Calculated properties

compound, symmetry, functional, B_0 [GPa]
Zr3SnO, Cmcm, r2SCAN, 145